DFT results

Hf1 O4 Zn2 (Imma)
functional: DFT-r2SCAN
cell volume (Z = 4): 328.5 Å³

Ge3 O8 Zr1 (Cmmm)
functional: DFT-PBEsol
unit cell volume: 246.6 Å³
number of formula units Z: 2

Co1 Ni1 Zr2 (Amm2)
functional: DFT-PBEsol
cell volume V: 127.0 Å³
number of formula units Z: 2
volume per atom: 15.88 Å³

ErPtAl (Pnma)
functional: DFT-r2SCAN
unit cell volume: 229.2 Å³
number of atoms in the cell: 12